crystal & space group & functional & result \\
\hline
monoclinic Sn$_{4}$Rh$_{2}$Y$_{3}$ & #12 & DFT (r2SCAN) & electric field gradient (EFG) V$_{zz}$ at rhodium nuclei -4.33 ×10²¹ V/m²; quadrupole asymmetry parameter for rhodium 0.99 \\
trigonal Ac$_{2}$H$_{2}$TeS & #164 & DFT (r2SCAN) & electric field gradient (EFG) V$_{zz}$ at actinium nuclei 19.0 ×10²¹ V/m²; quadrupole asymmetry parameter for actinium 0.00; electric field gradient (EFG) V$_{zz}$ at hydrogen nuclei -0.33 ×10²¹ V/m²; quadrupole asymmetry parameter for hydrogen 0.00; magnitude of the H quadrupole coupling constant 0.023 MHz; highest nuclear quadrupole resonance frequency of hydrogen 0.017 MHz \\
monoclinic SnZnKRb & #11 & DFT (r2SCAN) & electric field gradient (EFG) V$_{zz}$ at rubidium nuclei -2.66 ×10²¹ V/m²; quadrupole asymmetry parameter for rubidium 0.00; magnitude of the Rb quadrupole coupling constant 8.58 MHz; highest nuclear quadrupole resonance frequency of rubidium 4.29 MHz; electric field gradient (EFG) V$_{zz}$ at potassium nuclei 0.72 ×10²¹ V/m²; quadrupole asymmetry parameter for potassium 0.71 \\
tetragonal PtFeV$_{2}$ & #123 & DFT (r2SCAN) & electric field gradient (EFG) V$_{zz}$ at vanadium nuclei 1.04 ×10²¹ V/m²; quadrupole asymmetry parameter for vanadium 0.00; magnitude of the V quadrupole coupling constant 1.31 MHz; highest nuclear quadrupole resonance frequency of vanadium 0.280 MHz; electric field gradient (EFG) V$_{zz}$ at iron nuclei 1.21 ×10²¹ V/m²; quadrupole asymmetry parameter for iron 0.00 \\